Calculated properties

DFT-PBEsol predicts that Li5AgCu4 (Cmmm, No. 65) has a cell volume of 268.4 Å³ and a number of atoms in the cell of 20.
DFT-r2SCAN gives (VO)2(SeO3)3 (P21/c, No. 14) a unit cell volume of 885.1 Å³, a number of formula units Z of 4 and a volume per atom of 13.83 Å³.
SevenNet-0 (machine-learned potential) gives La2RhNiB2N2 (P-4m2, No. 115) a unit-cell volume (8 atoms) of 108.5 Å³.
DFT-r2SCAN predicts that Ba4IrO6(O2) (C2/m, No. 12) has a cell volume (Z = 2) of 413.1 Å³ and a volume per atom of 15.89 Å³.
r2SCAN+U gives K2Ag4Cr3O12 (P1) a unit-cell volume of 320.7 Å³ and a number of formula units Z of 1.
r2SCAN+U predicts that Cu3Ni4NbO12 (Im-3, No. 204) has a cell volume V of 364.0 Å³ and a number of atoms in the cell of 40.
DFT (LDA) predicts that Mg2C3 (C2/m, No. 12) has a volume of the conventional unit cell of 106.7 Å³ and a number of atoms in the cell of 10.
DFT-PBEsol gives Ru4Pt2NiAl7 (C2/m, No. 12) a volume of the unit cell (28 atoms) of 367.6 Å³.
r2SCAN+rVV10 predicts that CsIn2Sn2Br7 (Imm2, No. 44) has a volume of the conventional unit cell of 884.6 Å³ and a number of atoms in the cell of 24.
PBEsol+D3(BJ) gives MgSnO2 (P4mm, No. 99) a unit cell volume of 64.09 Å³ and a number of atoms in the cell of 4.
BEEF-vdW gives MgAs2P2 (P21/c, No. 14) a cell volume of 222.8 Å³ and a number of atoms in the cell of 10.
DFT-r2SCAN gives HgPtF6 (R-3m) a unit cell volume (hexagonal axes) of 300.2 Å³ and a number of atoms in the cell of 24.
DFT-PBEsol gives SrScGeH (P-6m2, No. 187) a cell volume (4 atoms) of 81.03 Å³.
DFT-HSE06 gives δ-AlO(OH) (Pmn21, No. 31) a unit cell volume (Z = 2) of 56.16 Å³.
DFT-r2SCAN gives Ca2ZnAl2Si3 (P3m1, No. 156) a volume of the conventional unit cell (Z = 1) of 169.1 Å³.
DFT-PBEsol predicts that In (I-43d, No. 220) has a volume of the unit cell (12 atoms) of 308.9 Å³ and a volume per atom of 25.74 Å³.